First-principles data

With DFT (r2SCAN), we obtain for the Fe interstitial (Fe<sub>i</sub>) in orthorhombic BaSiO<sub>3</sub> an interstitial iron binding energy of -4.34 eV, a volume change on inserting one Fe atom of 22.4 Å3 and a change in the cell's net magnetic moment due to a single iron interstitial of 2 Bohr magnetons.